DFT results

According to PBEsol, with the gap widened to HSE06's, KMgP (P4/nmm, tetragonal) has an electronic permittivity with the gap widened to HSE06's of 5.4 and a static permittivity with the gap widened to HSE06's of 10.9.